{"formula": "amorphous Ge12Sn11Te39Se38", "xc": "r²SCAN+rVV10", "remark": "a learned potential made the glass", "mass density (ρ) [g/cm³]": 5.12}
{"formula": "C5H12Se4", "sg": "No. 82", "xc": "r²SCAN+rVV10", "V/N [Å3/atom]": 12.4}
{"formula": "Ag4 F3 Se1", "sg": "No. 139", "xc": "r2SCAN", "L*": 41, "a* (CIELAB colour)": 5, "b* coordinate in CIELAB colour space": -8, "CIE 1976 a,b chroma": 9}
{"formula": "Ga2 Mg1 Mn1", "sg": "No. 123", "xc": "r2SCAN", "nearest-neighbour Mn–Ga distance [angstrom]": 2.71, "first-neighbor distance r(Mg–Mg) [angstrom]": 2.88}
{"formula": "CaRh2As2", "sg": "P4/nmm", "xc": "r2SCAN", "rhodium 4d occupation number per atom": 8.4, "Rh 4d-band center vs. E_F (occupied states) [eV]": -2.98, "arsenic 4s occupation number per atom": 1.6, "As 4s-band center vs. E_F (occupied states) [eV]": -12.00, "arsenic 4p occupation number per atom": 3.7, "As 4p-band center vs. E_F (occupied states) [eV]": -4.35}
{"formula": "cubic KBr (110)/cubic InP (110) junction", "xc": "r²SCAN+rVV10", "interfacial work of separation [J/m2]": 0.294, "smallest cross-interface atomic separation [angstrom]": 2.82, "interface dipole potential step ΔV [eV]": -1.23}
{"formula": "K4Na2TeO6", "sg": "P21/c", "xc": "r2SCAN", "conduction-band effective mass [m_e]": 0.47}
{"formula": "Ir1 Zn3", "sg": "No. 194", "xc": "r2SCAN", "electronic density of states at the Fermi level N(E_F) [per eV per atom]": 0.34}
{"formula": "Ga2 Ge1 Rh5", "sg": "No. 55", "xc": "r2SCAN", "hyperbolic bandwidth [eV]": 0.00, "average interband ε₂ between 800 and 2500 nm": 47}
{"formula": "RuAl/ZnSe (001) Schottky junction", "xc": "r2SCAN", "interfacial energy [J/m2]": 0.79}
{"formula": "Br1 F2 Na1", "sg": "No. 166", "case": "(0001) in-plane biaxial strain of -1.2%", "xc": "DD-RSH-CAM", "calculated lowest direct band-gap energy E_dir [eV]": 5.967, "median energy of optical transitions [eV]": 14.52}
{"formula": "C11H18N2Sn", "sg": "No. 2", "xc": "r²SCAN+rVV10", "B/G": 2.05, "longitudinal wave velocity [km/s]": 3.37, "transverse sound velocity [km/s]": 1.83, "average sound speed v_avg [km/s]": 2.04, "θ_D [K]": 295, "κ_L,min [W/m·K]": 0.92}
{"formula": "Ag1 In5 Mg4", "sg": "No. 123", "xc": "r2SCAN", "λ at the reflectance dip [nm]": 480, "R_min at the reflectivity dip [%]": 81}
{"formula": "P2 S4 Zr5", "sg": "No. 166", "case": "C on the P site, site fraction 1/6", "xc": "PET-OMat-S (machine-learned potential)", "remark": "doubtful: it includes the strain energy of another functional's geometry", "energy of substitution [eV]": 0.94}
{"formula": "TaMo2O6", "sg": "P42nm", "xc": "r²SCAN+U", "Néel point [K]": 147, "mean-field estimate of the ordering temperature [K]": 274, "Curie–Weiss temperature [K]": 99, "magnon bandwidth [meV]": 101, "fastest spin-wave speed [km/s]": 9.9}
{"formula": "Ca1 Sr4 Te5", "sg": "No. 139", "xc": "HSE06", "V/N [Å3/atom]": 36.6}